Computed values

Crystal; Space group; Case; Theory; Result
tetragonal Ag2TlPO4; I-42m; in the Na2TlPO4 lattice; HSEsol; frequency of the lowest Γ-point optical mode (negative values denote imaginary frequencies) -28.57 cm^-1
orthorhombic Ba3GeS5; Pnma; electron transport; r²SCAN+SOC; "(PF/τ)_max (300 K) 8.8 ×10¹⁰ W/(m K² s); (PF/τ)_max (600 K) 19 ×10¹⁰ W/(m K² s); (PF/τ)_max (900 K) 27 ×10¹⁰ W/(m K² s)"
tetragonal Mg2Cu2AgZn5 intermetallic; P4/mbm; -; r²SCAN; "interband part of Im ε(ω) at a photon energy of 3 eV 7.1; interband part of Im ε(ω) at a photon energy of 5 eV 3.1"
rhombohedral LaPdAuAg intermetallic; R3m; point defect Va_Au[0], calculated in a cell of 32 atoms; r²SCAN-L; N(E) within ~0.4 eV of E_F 0.427 states/eV per atom
La6P2N; P21/c; -; r²SCAN+rVV10; "magnetic polarization J 0.020 T; spin polarization at E_F -8 %"
wurtzite AlP; P63mc; at 300 K; r²SCAN; "upper cut-off frequency enclosing 50% of the integrated spectral thermal conductivity κ(ω) for 100 nm grains 152 cm^-1; upper cut-off frequency enclosing 90% of the integrated spectral thermal conductivity κ(ω) for 100 nm grains 277 cm^-1"
monoclinic C10H10CoN4O4; P2_1/c; -; r²SCAN+rVV10; "electron effective mass parallel to the layers 7.5 mₑ; electron effective mass m_n* (density of states) 8.2 mₑ; N_C (300 K) 5.9e+20 per cm³; energy distance to the next-lowest conduction band with the same spin orientation 0.00 eV; spin splitting between the conduction band edges 1.78 eV; effective mass of a hole (m*_h) 31 mₑ"
tetragonal ScNi2Rh intermetallic; P4/mmm; -; r²SCAN; "reflectivity for light of wavelength 450 nm 59 %; reflectivity for light of wavelength 550 nm 55 %; reflectivity for light of wavelength 633 nm 54 %; reflectivity for light of wavelength 650 nm 53 %"
monoclinic sodium nickel protactinium sulfide (Na2Ni2PaS4); C2/m; -; r²SCAN; "energy above the convex hull 53 meV/atom; cohesive energy 4.55 eV/atom; D_calc 5.08 g/cm³; heat of formation with spin-orbit effects included -1.257 eV/atom"
SrMg9Ga3; C2/m; (001) surface, ending in SrGa2 over 2 Mg; r²SCAN; E_vac − E_F 3.01 eV
monoclinic V4Co5Pd intermetallic; Cm; -; GGA-PBEsol; "D_calc 8.703 g/cm³; average nearest-neighbor distance ⟨d_NN⟩ 2.390 Å; a 8.804 Å; cell parameter along the b axis 8.171 Å; lattice parameter c 6.719 Å; conventional-cell β 107.2 °"
orthorhombic ZrPdGa intermetallic; Pnma; -; r²SCAN; "Drude plasma energy ħΩ_p 2.88 eV; rms electron group velocity at E_F 3.81 ×10⁵ m/s; interconnect figure of merit ρλ 24.0 ×10⁻¹⁶ Ω m²; minimum plasma frequency 1.42 eV; ħω_p (max) 4.54 eV; product of bulk resistivity and mean free path (ρ_0λ) along the optimal axis 9.99 ×10⁻¹⁶ Ω m²"